## Nb₂MnGa₃ in R3̄m
r²SCAN results
volume of the unit cell (hexagonal axes, 18 atoms): 274.0 Å³

## Ba₂BiTaO₆ in Amm2
MACE-MPA-0 (machine-learned potential) results
volume of the unit cell (20 atoms): 346.7 Å³
volume per atom: 17.34 Å³

## Sc3AlO6 in R3
GGA-PBEsol results
volume of the unit cell (hexagonal axes): 322.1 Å³
number of formula units Z: 3

## Th₈C₇O in Fm3̄m
r²SCAN results
volume of the unit cell: 1217 Å³
number of atoms in the cell: 64
volume per atom: 19.02 Å³

## Li2SiO3 in Cmc21
MS2 results
volume of the unit cell: 233.0 Å³
number of atoms in the cell: 24

## BaCu2ZnSe3 in P42/mmc
r2SCAN+rVV10 results
volume of the unit cell (Z = 2): 320.7 Å³

## FeCo₄Ni₇ in P1̄
MEAM (force field) results
volume of the unit cell (Z = 1): 133.3 Å³

## Co₂NbV in P4/mmm
SOGGA results
volume of the unit cell (4 atoms): 49.37 Å³
volume per atom: 12.34 Å³

## LiSmHoAl in F4̄3m
r²SCAN results
volume of the unit cell: 395.8 Å³
number of formula units Z: 4

## Tl₅Co₂Cl₁₀ in P2
r2SCAN+U results
volume of the unit cell: 534.0 Å³
number of atoms in the cell: 17

## Mg₂Hf₂Zr in I4/mmm
GGA-PBEsol results
volume of the unit cell (10 atoms): 217.7 Å³
volume per atom: 21.77 Å³

## Nb4Ir4Ga2BiSb in I-4
HSE06 results
volume of the unit cell (Z = 2): 456.1 Å³

## CaGa₂I₄ in Cmmm
r2SCAN+rVV10 results
volume of the unit cell (Z = 2): 531.7 Å³

## beryllium in P6₃/mmc
GGA-PBE results
volume of the unit cell (2 atoms): 15.63 Å³

## MnRu3Ga2 in P-3m1
OFR2 results
volume of the unit cell (6 atoms): 78.76 Å³
volume per atom: 13.13 Å³

## Ga₂AsSb in Pmm2
GGA-PBEsol results
volume of the unit cell (12 atoms): 306.5 Å³
volume per atom: 25.54 Å³